First-principles data

rhombohedral YNi6Ge4 (#166), (10-14) face, slab: large / RPBE / hydrogen adsorption energy calculated with the RPBE functional: -0.18 eV / oxygen adsorption energy calculated with the RPBE functional: -0.34 eV / DFT-RPBE ΔΔE_ads(H − O): 0.15 eV
tetragonal Ta3Se2 (#139), (001) face / RPBE / hydrogen adsorption energy calculated with the RPBE functional: 0.48 eV
tetragonal Cu2PtSiSe4 (#121), (001) face / RPBE / hydrogen adsorption energy calculated with the RPBE functional: -0.34 eV
orthorhombic Mn5Ir (#65), (131) face / RPBE / hydrogen adsorption energy calculated with the RPBE functional: -0.51 eV / ΔE_CO* (RPBE): -1.475 eV / RPBE adsorption energy difference ΔE_H − ΔE_CO: 0.96 eV
rhombohedral TiVN2 (#166), (10-14) face, slab: large / RPBE (remark: relaxed again into space group C2/c) / hydrogen adsorption energy calculated with the RPBE functional: 0.26 eV
cubic Rh2BeSi (#225), (110) face / RPBE / hydrogen adsorption energy calculated with the RPBE functional: -0.53 eV
tetragonal CuBe3S4 (#121), (102) face / RPBE / hydrogen adsorption energy calculated with the RPBE functional: -0.43 eV
C15 TaBe2, (111) face / RPBE / hydrogen adsorption energy calculated with the RPBE functional: -0.81 eV / nitrogen adsorption energy calculated with the RPBE functional: -2.02 eV / DFT-RPBE ΔΔE_ads(H − N): 1.21 eV
tetragonal Cd4TeSe3 (#121), (102) face / RPBE (remark: relaxed again to a volume 9% larger than its try's) / hydrogen adsorption energy calculated with the RPBE functional: 1.20 eV
tetragonal LaNiAsO (#129), (110) face / RPBE / hydrogen adsorption energy calculated with the RPBE functional: -0.28 eV / sulfur adsorption energy calculated with the RPBE functional: -1.076 eV / DFT-RPBE ΔΔE_ads(H − S): 0.80 eV